Crystal  Symmetry  Theory  Result
GeSb₄Se₄  P3̄m1  r2SCAN+rVV10  unit cell volume (9 atoms) 244.7 Å³; volume per atom 27.19 Å³
CuAl2-type Ta2Ni  I4/mcm  PET-OMat-S (machine-learned potential)  cell volume 187.5 Å³; number of atoms in the cell 12